Within r²SCAN, NbRuGe (Ima2) is found to have a formation enthalpy of -0.47 eV atom⁻¹.